First-principles data

With Boltzmann equation in r²SCAN+U, with Mg's mass set to 184, we obtain for the magnesium nickel oxide MgNi4O8 [R-3m] (temperature: 300, mass of: Mg, mass: 184.0) (remark: without scattering by spins) a b-axis κL at 300 K (r2SCAN+U, phonon BTE, one element's mass altered) of 25.25 W/mK and a κL along c at 300 K (r2SCAN+U BTE, modified mass for one element) of 8.11 W/mK.